Calculated properties

1. BaGa<sub>2</sub>Se<sub>4</sub> [I-4, No. 82]: r²SCAN+rVV10 volume of the unit cell (Z = 2) 410.9 Å³
2. Ca<sub>2</sub>Rh<sub>2</sub>Hg [Immm, No. 71]: OFR2 volume of the unit cell 211.4 Å³, number of atoms in the cell 10
3. ScGaInYN<sub>4</sub> [Pm, No. 6]: r²SCAN volume of the unit cell (8 atoms) 118.5 Å³
4. TiCr6Mn2 [C2/m]: r²SCAN volume of the unit cell 242.8 Å³, number of formula units Z 2
5. RuCuZnSn [F-43m, No. 216]: OFR2 volume of the unit cell 235.4 Å³, number of atoms in the cell 16
6. Ba<sub>4</sub>Zn<sub>5</sub>Bi [C2/m, No. 12]: optB88-vdW volume of the unit cell (20 atoms) 641.6 Å³
7. Pb2NbTiO6 [P4/mmm]: PET-OMat-S (machine-learned potential) volume of the unit cell 132.7 Å³, number of atoms in the cell 10, volume per atom 13.27 Å³
8. CsNa2YCl6 [R3]: GGA-PBEsol volume of the unit cell (hexagonal axes, Z = 3) 874.3 Å³
9. CeIr<sub>3</sub>B<sub>2</sub> [P6/mmm, No. 191]: r²SCAN volume of the unit cell 81.54 Å³, number of formula units Z 1, volume per atom 13.59 Å³
10. LaLuO3 [R-3c]: GGA-PBEsol volume of the unit cell (hexagonal axes) 435.7 Å³, number of atoms in the cell 30
11. Mg<sub>4</sub>STe<sub>3</sub> [Amm2, No. 38]: LDA+SOC volume of the unit cell 470.0 Å³, number of formula units Z 2
12. Na<sub>2</sub>Mn<sub>2</sub>O<sub>3</sub> [P4<sub>3</sub>2<sub>1</sub>2, No. 96]: r²SCAN+U volume of the unit cell 377.2 Å³, number of formula units Z 4
13. Hf4CP [I41md]: r²SCAN volume of the unit cell 448.5 Å³, number of atoms in the cell 24
14. Zr<sub>6</sub>RuSi<sub>2</sub> [P-62m, No. 189]: r²SCAN-L volume of the unit cell (Z = 1) 177.8 Å³, volume per atom 19.75 Å³
15. SnGe9 [Cm]: HSE volume of the unit cell 481.3 Å³, number of formula units Z 2
16. YHfGe [P4/nmm, No. 129]: MACE-MPA-0 (machine-learned potential) volume of the unit cell (Z = 2) 137.0 Å³
17. AgMgGaSe3 [C2221]: r²SCAN volume of the unit cell (Z = 4) 607.2 Å³
18. MgNi [P4/mmm, No. 123]: r²SCAN volume of the unit cell (Z = 1) 27.28 Å³
19. CaTi<sub>2</sub>O<sub>4</sub> [Cmcm, No. 63]: GFN1-xTB (tight binding) volume of the unit cell 209.1 Å³, number of formula units Z 4, volume per atom 7.469 Å³
20. hunchunite (Au<sub>2</sub>Pb): GGA-PBE volume of the unit cell 533.1 Å³, number of atoms in the cell 24
21. TaNi<sub>2</sub>Si<sub>2</sub> [I4/mmm, No. 139]: r²SCAN volume of the unit cell (10 atoms) 126.5 Å³
22. ilmenite magnesium metastannate: GGA-PBE volume of the unit cell (hexagonal axes) 351.3 Å³, number of formula units Z 6, volume per atom 11.71 Å³
23. Mg<sub>2</sub>YN [R-3m, No. 166]: optB86b-vdW volume of the unit cell (hexagonal axes) 225.9 Å³, number of atoms in the cell 12
24. La<sub>2</sub>BiAlO<sub>6</sub> [P4/mmm, No. 123]: GGA-PBEsol volume of the unit cell (10 atoms) 139.3 Å³